Formula & Space group & Theory & Result \\
\hline
BBa$_{2}$BrN$_{2}$ & R$\bar{3}$m & r²SCAN+rVV10 & mean electron effective mass 0.41 m_e \\
AlLaNiZn & R3m & r²SCAN & electrons per atom (filled shells, La 5d) 2.3; band centre from the Fermi level (filled shells, La 5d) -2.11 eV; electrons per atom (filled shells, La 4f) 0.2; band centre from the Fermi level (filled shells, La 4f) -1.59 eV; electrons per atom (filled shells, Ni 3d) 8.9; band centre from the Fermi level (filled shells, Ni 3d) -2.02 eV \\